Simulation summary

NdPmAl2O6 in Imm2 by r2SCAN meta-GGA -> conventional cell volume (Z = 2) 211.0 Å³